Calculated properties

[r2SCAN+SOC] tetragonal MgBeTe2 (space group I-42d, #122), p-type conduction: thermopower at 600 K for a doping level of 1e+18 cm⁻³ = 590 μV K⁻¹, thermopower at 600 K for a doping level of 1e+19 cm⁻³ = 394 μV K⁻¹, thermopower at 600 K for a doping level of 1e+20 cm⁻³ = 208 μV K⁻¹, thermopower at 600 K for a doping level of 1e+21 cm⁻³ = 75 μV K⁻¹
[HSE06+SOC] BaHI (space group P4/nmm), electrons: thermopower at 600 K for a doping level of 1e+18 cm⁻³ = -492 μV K⁻¹, thermopower at 600 K for a doping level of 1e+19 cm⁻³ = -296 μV K⁻¹, thermopower at 600 K for a doping level of 1e+20 cm⁻³ = -123 μV K⁻¹
[r2SCAN+SOC] Ba2InGaS5 (space group Cmc21), holes: thermopower at 600 K for a doping level of 1e+18 cm⁻³ = 652 μV K⁻¹, thermopower at 600 K for a doping level of 1e+19 cm⁻³ = 454 μV K⁻¹, thermopower at 600 K for a doping level of 1e+20 cm⁻³ = 263 μV K⁻¹, thermopower at 600 K for a doping level of 1e+21 cm⁻³ = 109 μV K⁻¹
[HSE06+SOC] orthorhombic Ag2HgSiO4 (space group Fmm2, #42), p-type conduction: thermopower at 600 K for a doping level of 1e+18 cm⁻³ = 744 μV K⁻¹, thermopower at 600 K for a doping level of 1e+19 cm⁻³ = 546 μV K⁻¹, thermopower at 600 K for a doping level of 1e+20 cm⁻³ = 350 μV K⁻¹, thermopower at 600 K for a doping level of 1e+21 cm⁻³ = 170 μV K⁻¹
[HSE06+SOC] Ba2Bi2S5 (space group C2/m), holes: thermopower at 600 K for a doping level of 1e+18 cm⁻³ = 628 μV K⁻¹, thermopower at 600 K for a doping level of 1e+19 cm⁻³ = 432 μV K⁻¹, thermopower at 600 K for a doping level of 1e+20 cm⁻³ = 248 μV K⁻¹, thermopower at 600 K for a doping level of 1e+21 cm⁻³ = 119 μV K⁻¹
[r2SCAN+SOC] CaSc2O4 (space group Fd-3m), electrons: thermopower at 600 K for a doping level of 1e+18 cm⁻³ = -632 μV K⁻¹, thermopower at 600 K for a doping level of 1e+19 cm⁻³ = -434 μV K⁻¹, thermopower at 600 K for a doping level of 1e+20 cm⁻³ = -242 μV K⁻¹, thermopower at 600 K for a doping level of 1e+21 cm⁻³ = -87 μV K⁻¹
[r2SCAN+SOC] tetragonal Cu2CdSiS4 (space group I-42m, #121), conduction electrons: thermopower at 600 K for a doping level of 1e+18 cm⁻³ = -393 μV K⁻¹, thermopower at 600 K for a doping level of 1e+19 cm⁻³ = -205 μV K⁻¹, thermopower at 600 K for a doping level of 1e+20 cm⁻³ = -70 μV K⁻¹
[HSE06+SOC] tetragonal magnesium indate (space group P4122, #91), p-type conduction: thermopower at 600 K for a doping level of 1e+18 cm⁻³ = 826 μV K⁻¹, thermopower at 600 K for a doping level of 1e+19 cm⁻³ = 628 μV K⁻¹, thermopower at 600 K for a doping level of 1e+20 cm⁻³ = 430 μV K⁻¹, thermopower at 600 K for a doping level of 1e+21 cm⁻³ = 233 μV K⁻¹
[HSE06+SOC] tetragonal Sr2TeF2 (space group I4/mmm, #139), p-type conduction: thermopower at 600 K for a doping level of 1e+18 cm⁻³ = 738 μV K⁻¹, thermopower at 600 K for a doping level of 1e+19 cm⁻³ = 539 μV K⁻¹, thermopower at 600 K for a doping level of 1e+20 cm⁻³ = 341 μV K⁻¹, thermopower at 600 K for a doping level of 1e+21 cm⁻³ = 148 μV K⁻¹
[r2SCAN+SOC] Pb2Bi2Se5 (space group P-3m1), holes (remark: The undoped crystal's own electrons and holes change the coefficient by 10 μV/K or more up to 10¹⁸ per cm³ at 300 K, up to 10¹⁹ at 600 K and up to 10²⁰ at 900 K, and the second set's often at heavier doping and lower temperature too. Those values hang on the gap, and on giving electrons and holes the same relaxation time. r2SCAN usually makes a gap too narrow. HSE06 gives these bands a gap of 0.30 eV): thermopower at 600 K for a doping level of 1e+19 cm⁻³ = 334 μV K⁻¹, thermopower at 600 K for a doping level of 1e+20 cm⁻³ = 255 μV K⁻¹, thermopower at 600 K for a doping level of 1e+21 cm⁻³ = 96 μV K⁻¹
[r2SCAN+SOC] TiNb(PO4)3 (space group R3c), electrons (remark: The electrons are so heavy that they may hop rather than move in bands, which the calculation assumes): thermopower at 600 K for a doping level of 1e+18 cm⁻³ = -810 μV K⁻¹, thermopower at 600 K for a doping level of 1e+19 cm⁻³ = -612 μV K⁻¹, thermopower at 600 K for a doping level of 1e+20 cm⁻³ = -413 μV K⁻¹, thermopower at 600 K for a doping level of 1e+21 cm⁻³ = -216 μV K⁻¹
[HSE06+SOC] monoclinic Sr5Si2N6 (space group C2/c, #15), conduction electrons: thermopower at 600 K for a doping level of 1e+18 cm⁻³ = -470 μV K⁻¹, thermopower at 600 K for a doping level of 1e+19 cm⁻³ = -276 μV K⁻¹, thermopower at 600 K for a doping level of 1e+20 cm⁻³ = -105 μV K⁻¹
[r2SCAN+SOC] tetragonal cesium tetrachloroplatinate(II) (space group P4/mmm, #123), conduction electrons: thermopower at 600 K for a doping level of 1e+18 cm⁻³ = -674 μV K⁻¹, thermopower at 600 K for a doping level of 1e+19 cm⁻³ = -476 μV K⁻¹, thermopower at 600 K for a doping level of 1e+20 cm⁻³ = -278 μV K⁻¹, thermopower at 600 K for a doping level of 1e+21 cm⁻³ = -89 μV K⁻¹
[r2SCAN+SOC] BaCu2S2 (space group Pnma), holes: thermopower at 600 K for a doping level of 1e+18 cm⁻³ = 592 μV K⁻¹, thermopower at 600 K for a doping level of 1e+19 cm⁻³ = 395 μV K⁻¹, thermopower at 600 K for a doping level of 1e+20 cm⁻³ = 210 μV K⁻¹, thermopower at 600 K for a doping level of 1e+21 cm⁻³ = 94 μV K⁻¹
[HSE06+SOC] AgSc(CO3)2 (space group C2/c), electrons: thermopower at 600 K for a doping level of 1e+18 cm⁻³ = -670 μV K⁻¹, thermopower at 600 K for a doping level of 1e+19 cm⁻³ = -473 μV K⁻¹, thermopower at 600 K for a doping level of 1e+20 cm⁻³ = -288 μV K⁻¹, thermopower at 600 K for a doping level of 1e+21 cm⁻³ = -141 μV K⁻¹
[HSE06+SOC] NaIn (space group Fd-3m), holes: thermopower at 600 K for a doping level of 1e+18 cm⁻³ = -26 μV K⁻¹, thermopower at 600 K for a doping level of 1e+19 cm⁻³ = -26 μV K⁻¹, thermopower at 600 K for a doping level of 1e+20 cm⁻³ = -24 μV K⁻¹, thermopower at 600 K for a doping level of 1e+21 cm⁻³ = 9 μV K⁻¹
[r2SCAN+SOC] LaSiP3 (space group P21/c), holes (remark: The undoped crystal's own electrons and holes change the coefficient by 10 μV/K or more up to 10¹⁸ per cm³ at 900 K, and the second set's often at heavier doping and lower temperature too. Those values hang on the gap, and on giving electrons and holes the same relaxation time. r2SCAN usually makes a gap too narrow. HSE06 gives these bands a gap of 1.27 eV): thermopower at 600 K for a doping level of 1e+18 cm⁻³ = 693 μV K⁻¹, thermopower at 600 K for a doping level of 1e+19 cm⁻³ = 495 μV K⁻¹, thermopower at 600 K for a doping level of 1e+20 cm⁻³ = 297 μV K⁻¹, thermopower at 600 K for a doping level of 1e+21 cm⁻³ = 105 μV K⁻¹
[r2SCAN+SOC] Li3DySb2 (space group P-3m1), electrons (remark: The undoped crystal's own electrons and holes change the coefficient by 10 μV/K or more up to 10²⁰ per cm³ at 300 K, up to 10²⁰ at 600 K and up to 10²⁰ at 900 K, and the second set's often at heavier doping and lower temperature too. Those values hang on the overlap, and on giving electrons and holes the same relaxation time. r2SCAN can close a real gap. In the DFT code and without spin-orbit coupling, HSE06 gives these bands a gap of 0.12 eV): thermopower at 600 K for a doping level of 1e+18 cm⁻³ = -36 μV K⁻¹, thermopower at 600 K for a doping level of 1e+19 cm⁻³ = -48 μV K⁻¹, thermopower at 600 K for a doping level of 1e+20 cm⁻³ = -115 μV K⁻¹, thermopower at 600 K for a doping level of 1e+21 cm⁻³ = -79 μV K⁻¹
[r2SCAN+SOC] half-Heusler HfRhSb, conduction electrons (remark: The undoped crystal's own electrons and holes change the coefficient by 10 μV/K or more up to 10¹⁸ per cm³ at 900 K, and the second set's often at heavier doping and lower temperature too. Those values hang on the gap, and on giving electrons and holes the same relaxation time. HSE06 gives these bands a gap of 1.44 eV): thermopower at 600 K for a doping level of 1e+18 cm⁻³ = -733 μV K⁻¹, thermopower at 600 K for a doping level of 1e+19 cm⁻³ = -535 μV K⁻¹, thermopower at 600 K for a doping level of 1e+20 cm⁻³ = -338 μV K⁻¹, thermopower at 600 K for a doping level of 1e+21 cm⁻³ = -155 μV K⁻¹
[HSE06+SOC] tetragonal CdIn2SiAs4 (space group I-42m, #121), conduction electrons: thermopower at 600 K for a doping level of 1e+18 cm⁻³ = -240 μV K⁻¹, thermopower at 600 K for a doping level of 1e+19 cm⁻³ = -92 μV K⁻¹
[HSE06+SOC] InSbSe (space group Cm), holes: thermopower at 600 K for a doping level of 1e+18 cm⁻³ = 595 μV K⁻¹, thermopower at 600 K for a doping level of 1e+19 cm⁻³ = 398 μV K⁻¹, thermopower at 600 K for a doping level of 1e+20 cm⁻³ = 212 μV K⁻¹, thermopower at 600 K for a doping level of 1e+21 cm⁻³ = 73 μV K⁻¹
[HSE06+SOC] monoclinic SrGaF5 (space group C2/c, #15), conduction electrons: thermopower at 600 K for a doping level of 1e+18 cm⁻³ = -509 μV K⁻¹, thermopower at 600 K for a doping level of 1e+19 cm⁻³ = -313 μV K⁻¹, thermopower at 600 K for a doping level of 1e+20 cm⁻³ = -135 μV K⁻¹
[r2SCAN+SOC] monoclinic Li2ZnGeS4 (space group Pc, #7), p-type conduction: thermopower at 600 K for a doping level of 1e+18 cm⁻³ = 695 μV K⁻¹, thermopower at 600 K for a doping level of 1e+19 cm⁻³ = 498 μV K⁻¹, thermopower at 600 K for a doping level of 1e+20 cm⁻³ = 306 μV K⁻¹, thermopower at 600 K for a doping level of 1e+21 cm⁻³ = 140 μV K⁻¹
[HSE06+SOC] rhombohedral Y3In3ZrSe8 (space group R-3m, #166), p-type conduction: thermopower at 600 K for a doping level of 1e+18 cm⁻³ = 374 μV K⁻¹, thermopower at 600 K for a doping level of 1e+19 cm⁻³ = 218 μV K⁻¹, thermopower at 600 K for a doping level of 1e+20 cm⁻³ = 75 μV K⁻¹